## Na2ZrSe3 in C2/m
r²SCAN results
rms displacement along one axis at 298 K (Na): 0.144 Å
rms displacement along one axis at 298 K (Zr): 0.104 Å
rms displacement along one axis at 298 K (Se): 0.100 Å

## LaIr2Ge2 in P4/nmm
r²SCAN results
electrons per atom (filled shells, La 5d): 2.1
band centre from the Fermi level (filled shells, La 5d): -2.90 eV
electrons per atom (filled shells, La 4f): 0.2
band centre from the Fermi level (filled shells, La 4f): -1.97 eV
electrons per atom (filled shells, Ir 5d): 8.1
band centre from the Fermi level (filled shells, Ir 5d): -2.95 eV

## La3Au4Si2 in C2/m
r²SCAN results
mean Bader basin volume (La): 21.7 Å³
mean Bader basin volume (Au): 26.5 Å³
mean Bader basin volume (Si): 21.1 Å³

## GeS2 in P42/nmc
r²SCAN with spin–orbit coupling results
undoped Seebeck coefficient with scattering by density of states (900 K): -804 μV/K